Compound & Symmetry & Case & Theory & Result \\
\hline
B$_{2}$Cs$_{2}$O$_{7}$Pu & C2/c & - & r²SCAN+U & Pu local moment 1.73 μB \\
Zn3(BO3)(PO4) & Cm & electrons & HSE06+SOC & Seebeck coefficient (1e+18 cm⁻³ doping, 600 K) -480 uV/K; Seebeck coefficient (1e+19 cm⁻³ doping, 600 K) -285 uV/K; Seebeck coefficient (1e+20 cm⁻³ doping, 600 K) -114 uV/K \\